When As₄B₇GaIn₄P₈ (space group #42) is calculated with r2SCAN meta-GGA, the cell volume (96 atoms) is 1639 Å³.
We ran DFT-LDA on As₃Ga₃In₂P₂ (space group #160) and found that its unit cell volume (hexagonal axes) is 695.3 Å³ and its number of formula units Z is 3.